First-principles data

ruthenium (Ru) in R-3m, (0001) surface plane, thickness t = 4.3 Å; DFT (r2SCAN); mean distance to the nearest neighbour 2.517 Å; distance between the film's outermost nuclei 1.977 Å; shortest distance between two atoms 2.517 Å
Sc3ZnN in Cmcm, (110) surface, 9.4 Å film; DFT (r2SCAN); mean distance to the nearest neighbour 2.280 Å; distance between the film's outermost nuclei 8.305 Å; shortest distance between two atoms 2.052 Å
GaSc2N3 in Amm2, on the lattice of GaAl2N3; DFT (r2SCAN); mean distance to the nearest neighbour 1.890 Å; mean distance from the Sc site to its first shell of neighbours 1.959 Å
K3BiO4 in P-1, (010) surface, 12.3 Å film; DFT (PBEsol); mean distance to the nearest neighbour 2.242 Å; distance between the film's outermost nuclei 11.28 Å; shortest distance between two atoms 2.004 Å
HgSnF6 in R-3, same cell size and shape as HgVF6; DFT (PBEsol); mean distance to the nearest neighbour 2.014 Å; mean distance from the Sn site to its 6 nearest neighbours 1.975 Å
CaYCuAl in F-43m, same cell size and shape as CaYCuGa; DFT (r2SCAN); mean distance to the nearest neighbour 3.071 Å; mean distance from the Al site to its 8 nearest neighbours 3.071 Å
Pt2Ge in I4/mmm, same cell size and shape as Pt2Si; DFT (r2SCAN); mean distance to the nearest neighbour 2.471 Å; mean distance from the Ge site to its 8 nearest neighbours 2.471 Å
Pb2CdSnTe4 in R3m, under uniaxial strain of +2% in the [0001] direction, other dimensions fixed; DFT (r2SCAN); mean distance to the nearest neighbour 3.116 Å; shortest distance from Pb to its first shell of neighbours 3.175 Å; longest distance from Pb to its first shell of neighbours 3.388 Å
strontium hafnate (SrHfO3) in I4/mcm, same cell size and shape as SrTiO3; DFT (PBEsol); mean distance to the nearest neighbour 2.070 Å; mean distance from the Hf site to its 6 nearest neighbours 1.988 Å
LiScAlBiO6 in R3, +3% uniaxial strain along [1-100], other dimensions held; DFT (r2SCAN); mean distance to the nearest neighbour 1.983 Å; shortest distance from Al to its first shell of neighbours 1.911 Å; longest distance from Al to its first shell of neighbours 1.984 Å
Sc2HfNiCu2Al3 in Amm2, (001) biaxial strain, ε∥ = +3.6%, ε⊥ = 0; DFT (r2SCAN); mean distance to the nearest neighbour 2.623 Å; shortest distance from Ni to its first shell of neighbours 2.514 Å; longest distance from Ni to its first shell of neighbours 2.862 Å
TaV5C4(100) slab in C2/m, thickness t = 12.3 Å; DFT (r2SCAN); mean distance to the nearest neighbour 2.012 Å; distance between the film's outermost nuclei 10.68 Å; shortest distance between two atoms 1.954 Å
AgBSe2(110) slab in I-42d, thickness t = 6.0 Å; hybrid DFT (HSE06); mean distance to the nearest neighbour 2.146 Å; distance between the film's outermost nuclei 5.113 Å; shortest distance between two atoms 1.908 Å
GeSn3S7Se in P3m1, same cell size and shape as HfSn3S7Se; r²SCAN+rVV10; mean distance to the nearest neighbour 2.564 Å; mean distance from the Ge site to its 6 nearest neighbours 2.495 Å
Ti3Ga in Cmcm, same cell size and shape as Ti3Pb; DFT (r2SCAN); mean distance to the nearest neighbour 2.892 Å; mean distance from the Ga site to its 12 nearest neighbours 2.952 Å
Os3O6Br5Cl in Fmm2, under uniaxial strain of +2% in the [100] direction, other dimensions fixed; r²SCAN+D3(BJ); mean distance to the nearest neighbour 2.110 Å; shortest distance from O to its first shell of neighbours 1.872 Å; longest distance from O to its first shell of neighbours 1.874 Å
Hf2TaCo9 in R-3m, +2.25% biaxial strain in the (0001) plane, other dimensions held; DFT (r2SCAN); mean distance to the nearest neighbour 2.443 Å; shortest distance from Ta to its first shell of neighbours 2.762 Å; longest distance from Ta to its first shell of neighbours 3.175 Å
ZnInSn(110) slab in F-43m, thickness t = 18.6 Å; DFT (r2SCAN); mean distance to the nearest neighbour 2.843 Å; distance between the film's outermost nuclei 16.64 Å; shortest distance between two atoms 2.795 Å
LiAuS2(100) slab in C2/m, thickness t = 13.4 Å; hybrid DFT (HSE06); mean distance to the nearest neighbour 2.389 Å; distance between the film's outermost nuclei 11.82 Å
AgTlTe in Pnma, (001) biaxial strain, ε∥ = +1.6%, ε⊥ = 0; hybrid DFT (HSE06); mean distance to the nearest neighbour 3.041 Å; shortest distance from Te to its first shell of neighbours 2.850 Å; longest distance from Te to its first shell of neighbours 3.166 Å
CaTiRhP2 in I-4m2, on the lattice of CaMnRhP2; DFT (PBEsol); mean distance to the nearest neighbour 2.435 Å; mean distance from the Ti site to its 4 nearest neighbours 2.357 Å
Sr2Fe2OSe2F2(100) slab in I4/mmm, thickness t = 6.0 Å; DFT (PBEsol); mean distance to the nearest neighbour 2.282 Å; distance between the film's outermost nuclei 5.667 Å; shortest distance between two atoms 1.916 Å
KLiBe2As2 in P-3m1, same cell size and shape as KLiBe2P2; DFT (r2SCAN); mean distance to the nearest neighbour 2.427 Å; mean distance from the As site to its 3 nearest neighbours 2.129 Å
MnFeAl2(110) slab in Fm-3m, thickness t = 6.1 Å; DFT (PBEsol); mean distance to the nearest neighbour 2.467 Å; distance between the film's outermost nuclei 4.463 Å; shortest distance between two atoms 2.429 Å